r2SCAN gives the Nb-Cr-Mn compound Nb2CrMn3 in R-3m, #166 a site moments (Nb) of -0.29 μB, a site moments (Cr) of -1.82 μB and a site moments (Mn) of 2.45 μB.

r²SCAN+rVV10 predicts that TaV2Te6 (tantalum vanadium telluride) in C2/m, #12 has a site moments (Ta) of 0.14 μB and a site moments (V) of 1.78 μB.

r²SCAN+U gives AcUZrO6 (actinium uranium zirconium oxide) in P-31c, #163 a site moments (U) of 0.90 μB.

r2SCAN gives Cu2NiMn3O8 in R-3m a site moments (Cu) of -0.15 μB, a site moments (Ni) of -1.57 μB and a site moments (Mn) of 2.68 μB.

r2SCAN predicts that Mn2Co2NiRhGa2 in P-4m2, #115 has a site moments (Mn) of 3.39 μB, a site moments (Ni) of 0.52 μB, a site moments (Rh) of 0.16 μB and a site moments (Ga) of -0.07 μB.

r²SCAN+U+rVV10 gives KNiCoCl6 in P312 a site moments (Ni) of 1.67 μB and a site moments (Cl) of 0.04 μB.

r²SCAN+U gives Tl2PbNi2O6 (thallium lead nickel oxide) in C2/m, #12 a site moments (Tl) of -0.08 μB and a site moments (Ni) of 1.62 μB.

r2SCAN predicts that Fe3CoRh12 in P4/mmm has a site moments (Co) of 2.31 μB.

r2SCAN predicts that La12InSn3 in P4/mmm has a site moments (In) of -0.04 μB.

r2SCAN predicts that Cs3Y3PuO8 (cesium yttrium plutonium oxide) in R-3m, #166 has a site moments (Pu) of 3.57 μB.

r2SCAN predicts that the V-Fe-Zn compound VFeZn in I4mm, #107 has a site moments (V) of -1.73 μB, a site moments (Fe) of 2.57 μB and a site moments (Zn) of -0.04 μB.

r2SCAN predicts that Sr2Ir2Zn in Immm has a site moments (Ir) of 0.40 μB.